DFT results

Compound & Symmetry & System & Functional & Remark & Result \\
\hline
Ti-Mo-Sn compound TiMo$_2$Sn & Ama2, #40 & - & HSE06 & - & theoretical bandgap energy 0.00 eV \\
NH4N2SO2F5 & P21/m & - & r2SCAN+rVV10 & - & mean Bader charge on nitrogen atoms -0.35 e; mean Bader charge on hydrogen atoms 0.51 e; mean Bader charge on sulfur atoms 3.60 e; mean Bader charge on oxygen atoms -0.57 e; mean Bader charge on fluorine atoms -0.69 e \\
Pt4Se3S5 & P3m1 & - & HSE06+D3(BJ) & doubtful: it relaxed to a cell whose proportions differ from the given one's by over 8% & lowest optical phonon frequency at Γ (imaginary shown as negative) 118.7 cm^-1 \\
barium aluminum tin hydride BaAlSnH & P3m1, #156 & neutral barium-site vacancy, supercell of 36 atoms & LDA & doubtful: the moment doesn't fit the electron count, so bands are partly filled on this k-mesh & total magnetic moment per cell 1.203 μ_B; highest spin magnetic moment among all atomic sites 0.097 μ_B \\